Computed values

| formula | symmetry | method | volume of the conventional unit cell (8 atoms) [Å³] |
|---|---|---|---|
| C2 Os1 Re5 | P-6m2 | r²SCAN | 98.00 |